Simulation summary

Se (C2/m) by r2SCAN+rVV10 → shear modulus 15.0 GPa, Young's modulus 38.1 GPa, Poisson ratio 0.27, density 5.15 g/cm³, hydrostatic bulk modulus 16.1 GPa, universal anisotropy index 13 [observed: Se (P3121): bulk modulus 8.3 GPa (298 K); Se (amorphous): Young's modulus 10 GPa, Poisson's ratio 0.329 (glass); Se (gray, P3121): shear modulus 6.46 GPa; Se (grey, P3121): density 4.8 g/cm³ (298 K)]